Simulation summary

According to r2SCAN+rVV10, Pd(111) on Y2SiO5(−111) (X2 oxyorthosilicate structure) (remark: this method failed a lab check: a work of adhesion's change between two substrates) has a work of separation of 1.20 J/m^2, an interfacial work of adhesion (bounded above by 2γ of the metal) of 1.20 J/m^2 and a Young contact angle θY of 112 °.

According to r2SCAN+rVV10, Pm-3m TaIr3(110) on Fm-3m Tl2PtCl6(110) (remark: this method failed a lab check: work of separation) has a work of separation of 1.59 J/m^2.